Simulation summary

PtGeSeS2 in C2/m, at 300 kelvin by r2SCAN+rVV10 => median mean free path (MFP) of heat-conducting phonons 86 nm, thermal-conductivity-weighted median phonon group velocity 2.6 km s⁻¹, median phonon lifetime (heat-carrying modes) 31 ps